Computed values

With r²SCAN, we obtain for YRhCd2 [Cmcm] a cell volume of 337.8 Å³ and a number of formula units Z of 4.

Calculations on AlBN2 [P3m1] with CHGNet 0.3.0 (machine-learned potential) yield a conventional cell volume of 32.85 Å³ and a number of atoms in the cell of 4.